r2SCAN gives the (011) facet of La₃NbO₇ (space group #20) (top layer O, then O and O, from the bulk band edges) a surface ionization energy of 6.00 eV.
RPA@r2SCAN gives SrCoRh₄P₂ (space group #71) (remark: doubtful: it includes the strain energy of another functional's geometry) a ΔEf of -0.62 eV/atom.